ZnHg$_3$S$_2$Se$_2$ (C2) by r2SCAN => mean distance from Hg to its 4 nearest neighbours 2.620 Å, mean distance from Zn to its 4 nearest neighbours 2.401 Å